ScMgNiGa2Al10 (space group P4mm, No. 99) was studied in PBEsol, where its cell volume (15 atoms) equals 244.9 Å³ and its volume per atom equals 16.33 Å³.
PbGe2O6 (space group P-31m, No. 162) was studied in r2SCAN, where its unit cell volume equals 97.11 Å³ and its number of atoms in the cell equals 9.
TlBr2I (space group C2/m, No. 12) was studied in rev-vdW-DF2, where its unit-cell volume equals 294.2 Å³ and its number of formula units Z equals 2.
Within r2SCAN, CaAgGa2Ge (space group I4mm, No. 107) is found to have a unit cell volume of 202.6 Å³ and a number of atoms in the cell of 10.
Sc3Pt2Sn3 (space group P-62m) was studied in PET-OMat-S (machine-learned potential), where its cell volume (Z = 1) equals 166.7 Å³.
Within PBE, VNiSi (space group F-43m, No. 216) is found to have a unit cell volume of 164.8 Å³, a number of atoms in the cell of 12 and a volume per atom of 13.73 Å³.
eta-AuSn4 (space group Ccce) was studied in r2SCAN, where its unit cell volume (Z = 4) equals 509.7 Å³.
Within r²SCAN+rVV10, alpha-germanium monoselenide (space group Pnma, No. 62) is found to have a unit cell volume (8 atoms) of 189.6 Å³.
Au5Ag6Sn3 (space group P3m1, No. 156) was studied in SevenNet-0 (machine-learned potential), where its volume of the unit cell (Z = 1) equals 279.6 Å³.
BaSrO2 (space group Cmmm, No. 65) was studied in AM05, where its conventional cell volume equals 396.1 Å³ and its number of formula units Z equals 4.
Within PBEsol, CrNi5C2N2 (space group Cm) is found to have a cell volume V of 170.5 Å³ and a number of atoms in the cell of 20.
CsVOBr2Cl2 (space group C2, No. 5) was studied in r2SCAN, where its unit-cell volume equals 425.0 Å³, its number of formula units Z equals 2 and its volume per atom equals 30.36 Å³.
Ca2AlMoO6 (space group P21/c) was studied in r²SCAN+U, where its volume of the conventional unit cell (20 atoms) equals 218.2 Å³.
TaTi3Rh4Cu16 (space group P-43m, No. 215) was studied in r2SCAN, where its unit cell volume (24 atoms) equals 301.3 Å³.
Within r²SCAN-L, FeNi4Zn3 (space group P4/mmm, No. 123) is found to have a unit cell volume of 93.57 Å³, a number of formula units Z of 1 and a volume per atom of 11.70 Å³.
Within PBEsol, Ag2CdSiS3Te (space group Cm, No. 8) is found to have a cell volume of 373.7 Å³, a number of atoms in the cell of 16 and a volume per atom of 23.36 Å³.
TiRu2P3 (space group Pmn21, No. 31) was studied in r²SCAN+rVV10, where its cell volume V (Z = 8) equals 678.7 Å³.
CaZn3SeTe3 (space group R3m, No. 160) was studied in optB86b-vdW, where its volume of the conventional unit cell (hexagonal axes, Z = 3) equals 729.2 Å³.
Within r2SCAN, Zr3Cu4Al2 (space group C2/m, No. 12) is found to have a unit cell volume (Z = 2) of 295.9 Å³.
YGeCl5 (space group P21/m, No. 11) was studied in r²SCAN+D4, where its unit cell volume equals 385.7 Å³ and its number of atoms in the cell equals 14.
Within PBEsol, CuCd2GaTe4 (space group I-4, No. 82) is found to have a unit cell volume of 483.6 Å³, a number of formula units Z of 2 and a volume per atom of 30.23 Å³.
Within PBE, cubic Laves phase ZrIr2 is found to have a conventional cell volume (Z = 8) of 408.2 Å³.
Within MACE-MPA-0 (machine-learned potential), In3AlGaN2As3 (space group Cm, No. 8) is found to have a unit-cell volume (Z = 2) of 412.3 Å³ and a volume per atom of 20.61 Å³.
Within PET-OMat-S (machine-learned potential), Fe2Co3Cu3 (space group P-4m2, No. 115) is found to have a unit cell volume (8 atoms) of 91.27 Å³.
Within MACE-MPA-0+D3(BJ) (machine-learned potential), ordered In0.75Al0.25Sb (space group P3m1, No. 156) is found to have a unit cell volume of 265.6 Å³ and a number of atoms in the cell of 8.
Sr2IrCu (space group R3m, No. 160) was studied in HSE06, where its unit cell volume (hexagonal axes, Z = 3) equals 378.5 Å³.
Within PBEsol, Sr2Ca2AsS2Cl (space group Imm2, No. 44) is found to have a unit cell volume of 412.6 Å³ and a number of formula units Z of 2.
Within r2SCAN, CaZr4As5 (space group R-3m, No. 166) is found to have a cell volume V (hexagonal axes) of 640.2 Å³ and a number of formula units Z of 3.
TaW3 (space group P4/nmm, No. 129) was studied in LDA, where its conventional cell volume (Z = 2) equals 126.5 Å³.
Within revPBE, Sr4Sn2BiSbP4 (space group I4mm, No. 107) is found to have a cell volume (Z = 2) of 729.1 Å³.
Within PET-OMat-S (machine-learned potential), CoNi3Si8 (space group Cmmm, No. 65) is found to have a unit-cell volume (Z = 2) of 314.4 Å³.
HfTi4N5 (space group I4/mmm, No. 139) was studied in GFN1-xTB (tight binding), where its unit cell volume equals 187.3 Å³ and its number of formula units Z equals 2.